When B$_{Ge}$-F$_{i}$ in α-germanium is calculated with r²SCAN, the ε(-2/0) − E$_v$ is 0.42 eV. When a Sb$_{Se}$ center in bytízite (Cu$_3$SbSe$_3$) (site 4c at 0.01 0.25 0.36) is calculated with r²SCAN with HSE06 band edges, the ε(-1/0) − E$_v$ is 0.10 eV and the E$_c$ − ε(-1/0) is 1.21 eV.